Simulation summary

orthorhombic Cu2Al (Cmcm) / r²SCAN / net magnetic moment: 0.00 μB/formula unit
monoclinic Li6Mn2CoO6 (C2/c) / r²SCAN / magnetic moment: 0.00 μB/formula unit